According to DFT (LDA), B<sub>2</sub>AsSb [R3m] (+3% uniaxial strain along [1-100]) has a calculated smallest valence-to-conduction band gap at the same k-point of 1.177 eV.
According to MS1, the (11-20) surface of SrCaAg2As2 [P-3m1] (11.1 Å film) has a surface ionization potential (IP) of 3.6 eV.
According to DFT (r2SCAN), Pt<sub>3</sub>Tl<sub>2</sub>Se<sub>2</sub> [R-3m] has a formation energy of -0.3 eV per atom.
At the r2SCAN+rVV10 with HSE06 band edges level, a missing sulfur atom (VS) in BaPdS<sub>2</sub> [Cmcm] (remark: further charges may be stable) shows a ZPL of the conduction-band-to-defect transition (initial charge state +1) of 0.63 eV, a lattice relaxation energy for electron capture by the +1 charge state of 0.33 eV, a mean phonon energy E<sub>ph</sub> for capture of an electron by the +1 charge state of 25 meV, a lower bound on the electron–phonon coupling strength (Huang–Rhys S) for electron capture at defect charge +1 of 13.2 and a classical NMP barrier (e⁻ capture, initial charge state +1) of 0.07 eV.
At the vdW-DF-C09 level, IrCu<sub>3</sub>Al<sub>6</sub> [P3m1] (remark: doubtful: it includes the strain energy of another functional's geometry) shows a formation energy of -0.4 eV per atom.
At the DFT (r2SCAN) level, La5Ag3 [P4/mmm] shows a bulk elastic modulus of 38 GPa.
According to DFT (LDA), Cu<sub>3</sub>Ga<sub>2</sub>Sb [P4/mmm] has a density of states within about 0.2 eV of the Fermi energy of 0.383 states/eV per atom.
According to r2SCAN+rVV10, BiAlSe [P2<sub>1</sub>/m] (at 600 K) has an ω at 50% κ<sub>ph</sub> accumulation of 31 cm⁻¹ and an ω at 90% κ<sub>ph</sub> accumulation of 145 cm⁻¹.
According to r2SCAN+rVV10, a-Si<sub>33.33</sub>O<sub>66.67</sub> (remark: a learned potential made the glass) has a 300 K min. thermal conductivity (Cahill-Pohl) of 1.1 W/(m·K), a κ<sub>min</sub> (Cahill-Pohl, high-T limit) of 1.3 W/(m·K), a longitudinal acoustic (LA) sound velocity v<sub>LA</sub> of 6.22 km s⁻¹ and a transverse acoustic velocity of 3.72 km s⁻¹.
At the DFT (r2SCAN) level, GdPd [Cmcm] shows a logarithmic derivative of the magnetic moment with respect to volume of 0.07 and a bulk modulus under hydrostatic loading of 84.4 GPa.
At the DFT (r2SCAN) level, the Mg<sub>4</sub>SiAs(310) surface [Cmmm] (remark: perhaps lowered by a distortion) shows a surface energy σ of 0.4 J/m^2.
At the SCAN level, Ba<sub>2</sub>Ru<sub>2</sub>O<sub>7</sub> [Fd-3m] (remark: doubtful: it includes the strain energy of another functional's geometry) shows a formation energy of -1.7 eV per atom.
According to DFT (r2SCAN), K3NaW2O8 [C2/c] has an avg. on-site spring constant k of K of 38 N/m, an avg. on-site spring constant k of Na of 50 N/m, an avg. on-site spring constant k of W of 1084 N/m and an avg. on-site spring constant k of O of 265 N/m.
At the DFT (r2SCAN) level, amorphous 94.2TiO<sub>2</sub>·5.8Nb<sub>2</sub>O<sub>5</sub> (remark: a learned potential made the glass) shows a dielectric constant κ (static) of 33.6.
At the hybrid DFT (HSE06) level, RaCrS<sub>2</sub> [P4/nmm] (+4.5% biaxial strain in the (001) plane) (remark: doubtful) shows a calculated band gap of 0.8 eV.
According to PET-OMat-S (machine-learned potential), TaWV2C4 [P3m1] has an average volume per atom of 10 Å³ per atom.
According to hybrid DFT (HSE06), Cs<sub>2</sub>ThTe<sub>3</sub> [C2/m] has a calculated band gap of 2.7 eV.
At the GFN1-xTB (tight binding) level, Ge2SiC [R-3m] (at 1.5 GPa) shows a density of states within about 0.2 eV of the Fermi energy of 0.508 states/eV per atom.
At the hybrid DFT (HSE06) level, P on Ge's site next to interstitial H in zinc-blende SiGe [F-43m] (an ordered alloy) (remark: at or just beyond a band edge in HSE06) shows an ε(2+/0) − E<sub>v</sub> of -0.07 eV and an E<sub>c</sub> − ε(2+/0) of 1.17 eV.
At the r2SCAN+U level, Na<sub>2</sub>Li<sub>2</sub>CoTeO<sub>6</sub> [C2] shows an E_above_hull of 1 meV/atom, a theoretical density of 4.53 g/cm3 and an energy of formation including the spin-orbit interaction of -1.791 eV per atom.
At the r2SCAN+SOC level, C<sub>12</sub>H<sub>12</sub>N<sub>4</sub>O<sub>7</sub> [P2<sub>1</sub>] shows a magnitude of the valence-band spin splitting of 0.00 meV and a conduction band spin-splitting energy of 0.00 meV.
According to r2SCAN shifted to the HSE06 gap, calcium hexafluoroplatinate (CaPtF<sub>6</sub>) [R-3] has a long-wavelength index of refraction of 1.58, an ion-clamped dielectric constant of 2.50, a real part of the complex refractive index at 589 nm of 1.60, a double refraction at long wavelengths of 0.018, a double refraction for 589 nm light of 0.020 and a V<sub>d</sub> of 51.
According to hybrid DFT (HSE06), ZrRu2Si [Fm-3m] (on the lattice of TiRu2Si) has a calculated smallest valence-to-conduction band gap at the same k-point of 1.212 eV.
According to r2SCAN+rVV10, LuCoPO [P4/nmm] (-1.5% biaxial strain in the (001) plane) has a magnetic moment per atom of 0.1 Bohr magnetons per atom.